Calculated properties

MgS/In0.1875Ga0.8125As on MgS(110) / HSE06 + spin-orbit coupling / hole barrier from MgS into In0.1875Ga0.8125As: -2.770 eV / calculated bandgap of MgS: 4.539 eV / calculated bandgap of In0.1875Ga0.8125As: 1.059 eV